DFT results

According to HSEsol, paraelectric antimony sulfoiodide [Pnma] has a unit cell volume (12 atoms) of 353.0 Å³.

At the r2SCAN+rVV10 level, Ga2PtCoTe6 [P-3m1] shows a conventional cell volume (Z = 2) of 528.4 Å³.

According to r2SCAN+D3(BJ), C7H3F2Sb [P21/m] has a volume of the unit cell (26 atoms) of 339.3 Å³.

According to DFT-PBEsol, HfSiO4 [Fmmm] has a volume of the unit cell (Z = 8) of 1127 Å³ and a volume per atom of 23.47 Å³.

According to EAM (force field), Mo4Ta [R-3m] has a volume of the unit cell (hexagonal axes, 15 atoms) of 240.1 Å³ and a volume per atom of 16.01 Å³.

According to DFT-PBE, ZrHfSiO6 [P3m1] has a unit cell volume of 90.97 Å³ and a number of formula units Z of 1.

At the HISS+SOC level, Hf2ScN3 [P-3m1] shows a unit cell volume (6 atoms) of 68.18 Å³ and a volume per atom of 11.36 Å³.

According to DFT (r2SCAN), Mn2Fe2AuZn [P4/nmm] has a conventional cell volume (Z = 2) of 167.4 Å³ and a volume per atom of 13.95 Å³.

According to DFT-PBEsol, Ta3Ba2O8 [C2/m] has a volume of the conventional unit cell (Z = 2) of 398.0 Å³.

At the PET-OMat-S (machine-learned potential) level, PdMnSbBi [P3m1] shows a conventional cell volume of 88.55 Å³ and a number of atoms in the cell of 4.

At the AM05 level, Hf2GeSiO8 [I-4] shows a unit-cell volume of 239.1 Å³ and a number of formula units Z of 2.

According to PET-OMat-S (machine-learned potential), Co2Ni2SnSi [Pmc21] has a unit cell volume of 148.9 Å³, a number of formula units Z of 2 and a volume per atom of 12.41 Å³.

At the PET-OMAD-S (machine-learned potential) level, Cs2AgBiI6 (cesium silver bismuth iodide) [P4/mmm] shows a cell volume of 437.6 Å³ and a number of atoms in the cell of 10.

At the DFT (r2SCAN) level, PuCe2La3N6 [C2/m] shows a conventional cell volume (Z = 2) of 410.2 Å³ and a volume per atom of 17.09 Å³.

At the DFT (r2SCAN) level, Nb3CN2 [P-62m] shows a volume of the unit cell (Z = 1) of 66.30 Å³.

At the r2SCAN+rVV10 level, α-KNO3 [Pnma] shows a unit cell volume of 297.6 Å³ and a number of atoms in the cell of 20.

At the MACE-MPA-0 (machine-learned potential) level, Zr2SrBaO6 [R3m] shows a unit-cell volume (hexagonal axes) of 454.1 Å³, a number of atoms in the cell of 30 and a volume per atom of 15.14 Å³.

At the r2SCAN+U level, Fe2O3 (ferric oxide) [Pna21] shows a unit cell volume (Z = 8) of 427.2 Å³ and a volume per atom of 10.68 Å³.

At the DFT-PBEsol level, TiMoC2 [Pmm2] shows a cell volume V (4 atoms) of 41.38 Å³.

According to MACE-MPA-0 (machine-learned potential), Sn5SeTe4 [R-3m] has a conventional cell volume (hexagonal axes) of 948.5 Å³ and a number of atoms in the cell of 30.

At the DFT-PBEsol level, Al2Ga2PSb3 [R3m] shows a cell volume V (hexagonal axes) of 643.2 Å³, a number of atoms in the cell of 24 and a volume per atom of 26.80 Å³.

According to DFT (r2SCAN), Au2Sr3Ge2 [C2/m] has a unit cell volume (Z = 2) of 390.3 Å³.

At the PET-MAD-S 1.6 (machine-learned potential) level, PdLaSi [P63/mmc] shows a volume of the conventional unit cell of 134.1 Å³ and a number of atoms in the cell of 6.

At the PET-MAD-S 1.6 (machine-learned potential) level, Hg3SnS4 [P-43m] shows a conventional cell volume (8 atoms) of 224.2 Å³.

At the r2SCAN+rVV10 level, NpUBr6 [C2/m] shows a volume of the unit cell of 579.5 Å³ and a number of atoms in the cell of 16.

At the OFR2 level, Ga3Ni2Co [P4/mmm] shows a unit cell volume of 69.85 Å³ and a number of atoms in the cell of 6.

At the DFT (r2SCAN) level, IrPb2O6 [Pnnm] shows a volume of the unit cell (Z = 2) of 256.3 Å³ and a volume per atom of 14.24 Å³.

According to revTPSS, YGa [Cmcm] has a cell volume V of 187.5 Å³ and a number of atoms in the cell of 8.

At the r2SCAN+rVV10 level, ScY3Sb4 [Pm-3m] shows a volume of the conventional unit cell of 228.6 Å³, a number of atoms in the cell of 8 and a volume per atom of 28.57 Å³.

At the r2SCAN+rVV10 level, TaAg3Te4 [P-43m] shows a unit cell volume of 256.6 Å³ and a number of formula units Z of 1.

According to PBE+U, FeCsGeO4 [P63] has a unit cell volume (Z = 2) of 264.7 Å³ and a volume per atom of 18.91 Å³.

At the DFT-PBEsol level, CdIn2GeO6 [R3] shows a volume of the conventional unit cell (hexagonal axes, Z = 3) of 360.0 Å³.